Calculated properties

Compound; Symmetry; Theory; Electronic dielectric constant calculated with PBEsol
AsClF₆; No. 1; PBEsol, on the structure from r2SCAN+D4; 2.08